We ran DFT (PBEsol) on Al<sub>9</sub>MoNbTa in Fmm2 and found that its min. optical phonon freq. at Γ (imag. as negative) is 87.71 cm^-1, its λ<sub>ep</sub> is 0.517 and its electronic mean free path ℓ at 300 K is 3.846 nm.
We ran PET-OMat-S (machine-learned potential) on ScZn2 in P6/mmm (-3% biaxial strain in the (0001) plane) and found that its min. optical phonon freq. at Γ (imag. as negative) is 110.7 cm^-1.
We ran r2SCAN meta-GGA on GaAl3As3Sb in P3m1 and found that its min. optical phonon freq. at Γ (imag. as negative) is 47.63 cm^-1.
When AlO<sub>4</sub>Sb in Cmmm is calculated with DFT (PBEsol), the min. optical phonon freq. at Γ (imag. as negative) is 150.7 cm^-1, the lattice thermal conductivity at 300 K, averaged over x, y and z is 41.83 W/m-K and the average κ<sub>L</sub> at 300 K (isotopically pure) is 42.24 W/m-K.
When ZnS in P3m1 (-1% biaxial strain in the (10-10) plane) is calculated with PET-OMAD-S+D3(BJ) (machine-learned potential), the min. optical phonon freq. at Γ (imag. as negative) is 32.03 cm^-1.
We ran GFN1-xTB (tight binding) on In4AlGaN6 in Pm (+1% uniaxial strain along [100]) and found that its min. optical phonon freq. at Γ (imag. as negative) is 61.84 cm^-1.
We ran DFT (PBEsol) on GeNiPd in P4/nmm and found that its min. optical phonon freq. at Γ (imag. as negative) is 100.4 cm^-1.
When Al<sub>3</sub>Co<sub>2</sub>Pd in P4/mmm is calculated with AM05, the min. optical phonon freq. at Γ (imag. as negative) is 107.0 cm^-1.
We ran HSE06 hybrid DFT on AlLa<sub>2</sub>OSr in P4/mmm and found that its min. optical phonon freq. at Γ (imag. as negative) is 80.28 cm^-1.
We ran BEEF-vdW on GaBiO4 in Cmmm (+2.25% shear strain between [100] and [001]) (remark: doubtful) and found that its min. optical phonon freq. at Γ (imag. as negative) is 86.74 cm^-1.
We ran DFT (PBEsol) on AsKLi<sub>2</sub> in R-3m and found that its min. optical phonon freq. at Γ (imag. as negative) is 63.94 cm^-1.
When Pb3CdSe4 in R-3m is calculated with DFT (PBEsol), the min. optical phonon freq. at Γ (imag. as negative) is 41.04 cm^-1, the lattice thermal conductivity at 300 K, averaged over x, y and z is 1.077 W/m-K, the lattice thermal conductivity κ<sub>⊥</sub> (normal to c) at 300 K is 1.015 W/m-K, the lattice thermal conductivity κ<sub>L</sub> along c at 300 K is 1.199 W/m-K and the average κ<sub>L</sub> at 300 K (isotopically pure) is 1.079 W/m-K.
When Bi<sub>2</sub>K<sub>3</sub>LuO<sub>8</sub> in P-3m1 is calculated with DFT (PBEsol), the min. optical phonon freq. at Γ (imag. as negative) is -79.77 cm^-1, the orientationally averaged electronic relative permittivity ε<sub>r</sub>,∞ is 4.353 and the orientationally averaged refractive index in the long-wavelength limit is 2.086.
When Cd<sub>4</sub>S<sub>6</sub>SeZn<sub>3</sub> in R3m (-1% (0001) biaxial strain) is calculated with SevenNet-l3i5 (machine-learned potential), the min. optical phonon freq. at Γ (imag. as negative) is 22.25 cm^-1.
We ran PET-OMAD-S (machine-learned potential) on SeSn<sub>3</sub>Te<sub>2</sub> in P-3m1 (uniaxially strained by +0.5% along [0001]) and found that its min. optical phonon freq. at Γ (imag. as negative) is 31.23 cm^-1.
We ran AM05 on Cs<sub>3</sub>HO<sub>4</sub>S in P-43m and found that its min. optical phonon freq. at Γ (imag. as negative) is 24.76 cm^-1.